Computed values

At the r²SCAN level, CsBrO4 (I41/amd) shows an effective mass of conduction electrons within the a–b plane of 0.76 m0 and an electron effective mass along c of 0.66 m0.

According to r²SCAN, Eu4Os6O19 (europium osmium oxide) (#197) has a D(EF) with spin-orbit interaction of 0.73 per eV per atom.

At the r2SCAN+rVV10 shifted to the HSE06 gap level, AgCrO4 (silver chromium oxide) (#12) shows a computed optical absorption onset relative to Eg of 0.13 eV, a direct absorption edge (α = 10 μm⁻¹) of 2.02 eV and a theoretical maximum power conversion efficiency of a 0.5 μm thick solar cell from direct absorption of 20.2 %.

At the r²SCAN level, SrAu2 intermetallic (#74) shows a λep of 0.31, a percentage of the electron-phonon coupling constant λ from the three lowest branches of 44 %, a SC transition temperature (Tc) of 0.00 K, a superconducting Tc from anisotropic theory of 0.00 K, a γ (with electron-phonon mass enhancement) of 2.6 mJ/(K² mol of formula units) and a N_↑(EF) + N_↓(EF) of 0.28 per eV per atom.

At the HSE level, Os6BSi2 (#189) shows a cell volume per atom of 12.5 Å³/atom.

According to r²SCAN, Y2HfN3 (Immm) has a SC gap of 0.086 meV, a λL of 44 nm, a coherence length of 1600 nm, a γ (with electron-phonon mass enhancement) of 3.5 mJ/(K² mol of formula units), a N_↑(EF) + N_↓(EF) of 0.17 per eV per atom and a plasma frequency of 5.3 eV.

According to HSE, γ-Li2BeSiO4 has a computed energy band gap of 7.69 eV.

According to r2SCAN + spin-orbit coupling, Cu2GeSe3 (#9) (remark: The undoped crystal's own electrons and holes change the coefficient by 10 μV/K or more up to 10¹⁹ per cm³ at 300 K, up to 10²⁰ at 600 K and up to 10²⁰ at 900 K, and the second set's often at heavier doping and lower temperature too. Those values, of which some even have their sign reversed, hang on the gap, and on giving electrons and holes the same relaxation time. r2SCAN usually makes a gap too narrow. HSE06 gives these bands a gap of 0.42 eV) has a Seebeck coefficient at zero doping and 300 K with 1/τ(E) ∝ DOS(E) of -103 uV/K, a Seebeck coefficient at zero doping and 600 K with 1/τ(E) ∝ DOS(E) of -58 uV/K and a Seebeck coefficient at zero doping and 900 K with 1/τ(E) ∝ DOS(E) of -44 uV/K.

At the HSE level, a Zr_Al-O_N pair in 2H-AlN shows a binding energy Eb (energy released on pairing) for (O_N-Zr_Al)^{••} formed from O_N^{•} + Zr_Al^{•} of -0.55 eV, a binding energy Eb (energy released on pairing) for (O_N-Zr_Al)^{•} formed from O_N^{•} + Zr_Al^{×} of 0.43 eV, a binding energy Eb (energy released on pairing) for (O_N-Zr_Al)^{×} formed from O_N^{•} + Zr_Al′ of 1.24 eV, a binding energy Eb (energy released on pairing) for (O_N-Zr_Al)′ formed from O_N′ + Zr_Al^{×} of 1.57 eV and a binding energy Eb (energy released on pairing) for (O_N-Zr_Al)′′ formed from O_N′ + Zr_Al′ of 1.47 eV.

At the HSE level, Cs3Pm3PaS8 (cesium promethium protactinium sulfide) (#166) (remark: 4f levels left out) shows a computed smallest valence-to-conduction band separation at the same k-point of 1.64 eV.

According to HSE, SbTeI (C2/m) has an electronic part of the relative permittivity (εel) of 10.4, a real part of the refractive index of 3.23, a linear birefringence of 1.049, a reflectivity below the band gap of 0.277 and an electronic contribution to the polarizability of 19.4 Å³ per formula unit.

At the r2SCAN+rVV10 level, C4H4N2O10V4Zn (#63) shows an avg. Bader vol. (Zn) of 8.5 Å³, an avg. Bader vol. (V) of 7.6 Å³, an avg. Bader vol. (C) of 9.8 Å³, an avg. Bader vol. (O) of 15.6 Å³, an avg. Bader vol. (N) of 13.0 Å³ and an avg. Bader vol. (H) of 5.2 Å³.

At the PBEsol+DMFT level, beta-Cr2N (#162) shows a max. long-lived d moment (PM state) of 0.490 μ_B, a largest instantaneous d-shell magnetic moment of 2.076 μ_B and a quasiparticle mass enhancement 1/Z of 1.566.

According to r2SCAN+rVV10, ZrBr (zirconium bromide) (#166) has an electronic density of states at the Fermi level N(EF) of 0.16 per eV per atom.

At the PET-OMat-S (machine-learned potential) level, Sc4ZrTi3In4 (C2/m) shows an incompressibility of 79 GPa.

According to r²SCAN, SrPd4Si12 (strontium palladium silicide) (#204) has an ε2 at 3 eV excluding the intraband (Drude) term of 18 and an ε2 at 5 eV excluding the intraband (Drude) term of 7.4.

At the r2SCAN+U level, CaNiO3 (calcium nickel oxide) (#140) shows a μ_Ni of 0.99 μ_B.

According to r²SCAN, ZrPt12Sn3 intermetallic (#123) has a D(EF) with spin-orbit interaction of 0.30 per eV per atom.

According to r2SCAN with HSE06 band edges, largely disordered Ca3Pd on amorphous HfO2 with 2 O/nm² between them (remark: a learned potential made the glass; doubtful) has a hole injection barrier of 4.606 eV.

At the r²SCAN level, In2GaN3 (indium gallium nitride) (#36) shows an incompressibility of 157 GPa.

At the r²SCAN level, BaSrAuGe2Si (#69) shows an ε2 at 0.5 eV excluding the intraband (Drude) term of 26, an ε2 at 0.75 eV excluding the intraband (Drude) term of 27, an ε2 at 1 eV excluding the intraband (Drude) term of 15, an ε2 at 1.25 eV excluding the intraband (Drude) term of 13, an ε2 at 1.5 eV excluding the intraband (Drude) term of 13 and an ε2 at 2 eV excluding the intraband (Drude) term of 16.

According to r2SCAN+U, NaBiCoF6 (sodium bismuth cobalt fluoride) (#163) has a minimum cobalt–fluorine bond distance d_min of 2.05 angstrom, a minimum sodium–fluorine bond distance d_min of 2.24 angstrom and a minimum bismuth–fluorine bond distance d_min of 2.28 angstrom.

According to r2SCAN+U and HSE06, CaNi2O4 (calcium nickel oxide) (#15) has a maximum polar-mode LO frequency ωLO of 709 1/cm.

According to r²SCAN, Mg3Au2Ga intermetallic (#123) has a width of the hyperbolic region of 0.00 eV and an interband ε2 averaged over 800–2500 nm of 47.

According to r2SCAN+rVV10, IrTe2 (iridium telluride) (#58) has a density ρ of 10.28 g/cm3, a cohesive energy per atom of 4.44 eV atom⁻¹ and a DOS at EF of 0.905 per eV per atom. Measurements on IrTe2 (P-3m1) find a density of 10.3 g/cm³ (X-ray density).

At the GGA-PBEsol level, KC2N2I (#12) (uniaxially strained by +2% along [010], zero transverse strain) shows a computed energy band gap of 4.40 eV.

According to r2SCAN+U, ZrVO4 (zirconium vanadium oxide) (#109) has a Curie temperature of 82 K, a TMF of 120 K, a Curie–Weiss θ of 120 K, a bandwidth of spin-wave excitations of 118 meV, a spin-wave stiffness of 156 meV Å² and an exchange constant A of 0.92 pJ/m.

According to r²SCAN, V3SnN (Cmcm) has a cell volume per atom of 13.8 Å³/atom.

According to PET-MAD-S 1.6 (machine-learned potential), AlB4N5 (#160) has a heat of formation of -1.17 eV atom⁻¹.

At the r2SCAN shifted to the HSE06 gap level, Na4ThMo4O16 (I41/a) shows a direct absorption edge (α = 1 μm⁻¹) of 5.54 eV, a computed optical absorption onset relative to Eg of 0.11 eV, a direct absorption edge (α = 10 μm⁻¹) of 5.73 eV, a direct-transition absorption coefficient α(589 nm) of 0.00 per μm and a theoretical maximum power conversion efficiency of a 0.5 μm thick solar cell from direct absorption of 0.0 %.

At the r²SCAN level, La 3d core electrons in orthorhombic LaYO3 (reference: fcc lanthanum, in space group 225) shows an initial-state core-level shift of -3.43 eV.

According to r²SCAN, Ca5Pt2Sn5 intermetallic (#12) has an unscreened Drude plasma frequency ħω_p of 3.43 eV, a lowest principal unscreened plasma frequency of 3.01 eV, a lowest bulk plasmon energy of 12.81 eV, an opaque-surface solar absorptance α_sol of 46 %, a light transmittance τv of a 10 nm layer of 34 % and a width of the hyperbolic region of 0.00 eV.